First-principles data

formula & space group & method & result \\
\hline
PtPd2Ni2 & Immm & r2SCAN & mean interband ε2 from 800 to 2500 nm 56 \\
Ga3Rh2Ca & Cmcm & r2SCAN & reflectance (450 nm) 43 %; reflectance (550 nm) 55 %; reflectance (633 nm) 57 %; reflectance (650 nm) 57 % \\